{"compound": "ZnMg₂S₃", "space_group": "Cmc2₁", "method": "derived from HSE06 and from an estimate of the branch point (r2SCAN+rVV10)", "shifted branch-point energy relative to the conduction band minimum [eV]": -1.813}